Calculated properties

When BaPbIn4O8 (space group P2/m, no. 10) is calculated with MACE-MPA-0 (machine-learned potential), the unit cell volume (Z = 1) is 238.4 Å³.